Simulation summary

Within vdW-DF2, the cubic VMnFeAl (110) surface (F-43m) (6.0 Å film) (remark: doubtful: it includes the strain energy of another functional's geometry) is found to have a surface energy of 1.95 J/m^2.

Within DFT-r2SCAN, the wurtzite boron phosphide (10-10) surface is found to have a surface energy of 1.59 J/m^2.

Within DFT-r2SCAN, the orthorhombic cesium tungstate (101) surface (Pnma) (terminated by 2 O, with Cs beneath) is found to have a surface energy of 0.21 J/m^2.

the orthorhombic GaAl2As3 (100) surface (Pmn21) (10.0 Å film) was studied in HISS (remark: doubtful: it includes the strain energy of another functional's geometry), where its surface energy equals 0.86 J/m^2.

the rhombohedral Li3ZnF6 (10-17) surface (R3) was studied in r2SCAN+rVV10, where its surface energy equals 0.52 J/m^2.

the hexagonal MgSc2Ga2O7 (11-20) surface (P63mc) was studied in DFT-r2SCAN, where its surface energy equals 1.41 J/m^2.

the orthorhombic La3ZnO6 (221) surface (Cmc21) was studied in DFT-r2SCAN, where its surface energy equals 0.61 J/m^2.

Within r2SCAN+U+rVV10, the (001) surface of Hf2WO6 (C2/m) is found to have a surface energy of 1.37 J/m^2.

the wurtzite cadmium selenide (11-20) surface was studied in r2SCAN+rVV10, where its surface energy equals 0.44 J/m^2.

Within DFT-r2SCAN, the (111) surface of LiRhIn2 (Fm-3m) (ending in half a plane of Li over In) is found to have a surface energy of 0.91 J/m^2.

Within DFT-HSE06, the rhombohedral Sr2RhZn (11-20) surface (R3m) (4.3 Å film) (remark: doubtful: it includes the strain energy of another functional's geometry) is found to have a surface energy of 0.52 J/m^2.

the monoclinic Al5P3As2 (010) surface (Cm) (7.8 Å film) was studied in DFT-PBEsol, where its surface energy equals 0.90 J/m^2.

the monoclinic Sn5Te6 (131) surface (C2/m) was studied in DFT-r2SCAN, where its surface energy equals 0.18 J/m^2.

Within DFT-r2SCAN, the triclinic CeHf7O16 (010) surface (P1) is found to have a surface energy of 1.30 J/m^2.

Within r2SCAN+rVV10, the hexagonal Lu3NiRhIn4 (20-21) surface (P-6) (no spin) is found to have a surface energy of 1.52 J/m^2.

the cubic ThBi (100) surface (Pm-3m) (terminated by a half-occupied layer of Th, with Bi beneath) was studied in r2SCAN+rVV10, where its surface energy equals 1.30 J/m^2.

The (101) surface of CaCd2ZnSe4 (I-4) was studied in r2SCAN+rVV10, where its surface energy equals 0.61 J/m^2.

Within r2SCAN+rVV10, the monoclinic CoGeTe (100) surface (P21/c) (no spin) is found to have a surface energy of 1.03 J/m^2.

The (101) surface of CuInTeS (I212121) was studied in r2SCAN+rVV10, where its surface energy equals 0.48 J/m^2.

the orthorhombic ZrGa (111) surface (Cmcm) was studied in DFT-r2SCAN, where its surface energy equals 1.69 J/m^2.

the tetragonal Ni4Si (121) surface (I4/m) (no spin) was studied in DFT-r2SCAN, where its surface energy equals 1.96 J/m^2.

the orthorhombic CsK2LiGe3Si (001) surface (Pnma) was studied in DFT-r2SCAN, where its surface energy equals 0.24 J/m^2.

Within DFT-r2SCAN, the orthorhombic zinc metasilicate (100) surface (Ibam) (terminated by a half-occupied layer of Zn, with 2 O beneath) is found to have a surface energy of 0.88 J/m^2.

the orthorhombic Ni5Si (010) surface (Cmmm) (10.2 Å film) was studied in DFT-r2SCAN (remark: doubtful), where its surface energy equals 2.56 J/m^2.

the trigonal triniobium octachloride (0001) surface (P-3m1) (terminated by 3 Cl, with Cl beneath) was studied in r2SCAN+rVV10, where its surface energy equals 0.13 J/m^2.

the trigonal NaLiBe2As2 (11-20) surface (P-3m1) (9.5 Å film) was studied in TPSS (remark: doubtful: it includes the strain energy of another functional's geometry), where its surface energy equals 0.59 J/m^2.

Within DFT-r2SCAN, the (010) surface of Mg2PN3 (Cmc21) is found to have a surface energy of 1.64 J/m^2.

The (100) surface of Mo5TeO16 (Pma2) was studied in DFT-r2SCAN, where its surface energy equals 0.56 J/m^2.

Within r2SCAN+rVV10, the (130) surface of CeHf2N4 (Cmcm) is found to have a surface energy of 1.66 J/m^2.

Within r2SCAN+rVV10, the (11-1) surface of VGa15Bi8P8 (C2) is found to have a surface energy of 0.83 J/m^2.

the orthorhombic samarium oxyfluoride (100) surface (Pnma) (6.1 Å film) was studied in DFT-PBEsol, where its surface energy equals 0.94 J/m^2.

Within DFT-r2SCAN, the orthorhombic Hf2ZnC (001) surface (Cmcm) is found to have a surface energy of 1.85 J/m^2.